Computed values

PET-OMat-S (machine-learned potential) gives HfTaNi$_6$ [P$\bar{6}$m2] a lowest optical phonon frequency at Γ (imaginary shown as negative) of 94.39 cm-1.

MACE-MPA-0 (machine-learned potential) gives AgZnBiO$_4$ [I$\bar{4}$] (remark: doubtful: it relaxed to a cell whose proportions differ from the given one's by over 8%) a lowest optical phonon frequency at Γ (imaginary shown as negative) of 52.81 cm-1.